First-principles data

According to r2SCAN+rVV10, CuMnIn2Te4 (copper manganese indium telluride) (#121) (remark: metallic, and in good metals electrons carry most of the heat) has a B/G of 4.47, a longitudinal acoustic velocity of 3.02 km/s, a transverse sound velocity of 1.25 km/s, a mean sound speed of 1.42 km/s, a θ_D of 133 K and a κ_L,min of 0.31 W/m·K. According to HSE, Nb3CON (#44) has a density of states N(E) averaged over approximately E_F ± 0.4 eV of 0.120 states/eV per atom and a mixing enthalpy with respect to Amm2 Nb3CN2 and Amm2 Nb3CO2 of -58.04 meV/atom. According to HISS, a (100) slab of InP (indium phosphide) (about 14 Å thick) has an E_vac − E_CBM of 3.80 eV. According to HSE, AcPdTeO6 (#163) has a theoretical electronic band gap of 2.12 eV. At the r2SCAN with HSE06 band edges level, Ga vacancy in β-Ga2Se3 (Cc) (site 4a at 0 0.09 0) shows a PL band width W(300 K) for hole capture by the -2 state of 0.51 eV. According to r²SCAN, MgP2 (magnesium phosphide) (#14) has an elastic tensor component C11 of 88.2 GPa, an elastic tensor component C12 of 44.9 GPa, an elastic tensor component C13 of 41.7 GPa, an elastic tensor component C22 of 83.2 GPa, an elastic tensor component C23 of 24.8 GPa and an elastic tensor component C33 of 101 GPa. According to r²SCAN, Ga27As25N2 (#160) has an average QTAIM charge of Ga of 0.82 e, an average QTAIM charge of As of -0.77 e and an average QTAIM charge of N of -1.49 e. According to HSE06 with spin–orbit coupling, holes in AuS (C2/m) has a highest power factor normalised by the relaxation time at 300 K with a Seebeck coefficient of magnitude no less than 100 microvolts per K of 9.6 ×10¹⁰ W/(m K² s) and a highest power factor normalised by the relaxation time at 600 K with a Seebeck coefficient of magnitude no less than 100 microvolts per K of 29 ×10¹⁰ W/(m K² s). According to r²SCAN, BiNbO4 (bismuth niobium oxide) (#36) (+0.75% uniaxial strain along [010]) has a frequency of the lowest Γ-point optical mode (negative values denote imaginary frequencies) of -110.2 1/cm, an average ε_∞ of 5.881 and a n_avg (long-wavelength limit, mean over directions) of 2.425. At the r²SCAN level, the K3F2Br(100) surface (#71) (4.3 Å film) shows a surface energy γ of 0.28 J m-2. According to r2SCAN+rVV10, vacancy-ordered double perovskite Rb2PtBr6 (#225) has an energy above the hull (EAH) of 0.0 meV/atom, an E_coh per atom of 3.04 eV atom⁻¹, a density ρ of 5.07 g/cc and a spin-orbit-corrected formation energy per atom of -1.185 eV atom⁻¹. According to r2SCAN+rVV10, the hexagonal U2Mo(10-11) surface has a surface energy γ of 2.57 J m-2. According to r²SCAN, the (110) surface of FeCo (Fd-3m) (ending in FeCo over FeCo) has an atom-projected moment m of the Fe atoms closest to the surface of 3.04 μB and an atom-projected moment m of the Co atoms closest to the surface of 2.04 μB. According to r2SCAN+rVV10, C9H5ClN2OS (#2) has a DOS effective mass m_d* of the conduction band of 6.5 m_0, an effective conduction band density of states (300 K) of 4.1e+20 cm^-3, a splitting between the lowest and second-lowest conduction bands of 0.03 eV, an effective hole mass of 4.7 m_0, a hole DOS mass m_dh of 7.4 m_0 and an effective density of states in the valence band at 300 K of 5.1e+20 cm^-3. According to r²SCAN, Zn3P2S8 (#118) has a ⟨ħω_LO⟩ of 31 meV. Experiment gives SnO2 (P42/mnm) a surface ionisation energy of 8.6 eV and a surface electron affinity of 4.8 eV. According to HSE06, as a correction to r2SCAN+rVV10, the rutile SnO2(110) surface (#136) has a surface ionization energy I from DFT-HSE06 of 9.21 eV and a depth of the HSE06 conduction band edge below the vacuum level at the most stable surface of 6.29 eV. According to r²SCAN, Sm5Ga3 (I4/mcm) has an electronic density of states at the Fermi level N(E_F) of 0.84 per eV per atom. According to r²SCAN, SrSbPO6 (#149) (on the lattice of SrSbAsO6) (remark: without LO-TO splitting) has a highest phonon wavenumber at q = 0 (without LO–TO splitting) of 734 1/cm. At the r²SCAN level, Sm2GeB2O8 (#60) shows a static dielectric constant ε_0 of 11.8. According to r2SCAN with spin–orbit coupling, Sc5CoPd4 (P4/mmm) has a m_L(Co) with spins along the c direction of 0.044 μB and a Co orbital moment for magnetization along the a axis of 0.047 μB. According to HSE, the (100) surface of SrIn2I4 (strontium indium iodide) (#12) (12.2 Å film) has an E_vac − E_CBM of 2.98 eV. According to r2SCAN+rVV10, amorphous Nb61Si26Zr13 oxide (remark: a learned potential made the glass) has a density ρ of 3.849 g/cc, a modulus of elasticity in tension of 69.736 GPa, a mean coordination of the cations of 5.128, a mean bond length ⟨d⟩ of 1.898 Å and an E_form of -2.949 eV atom⁻¹. According to r2SCAN+D3(BJ), Sn3ZnO4 (tin zinc oxide) (#38) (-3% biaxial strain in the (001) plane) has a volume of 16.4 A^3/atom. At the r2SCAN+rVV10 level, a-Al29.7Hf5.9Sr4O60.4 (remark: a learned potential made the glass) shows a density ρ of 4.39 g/cc.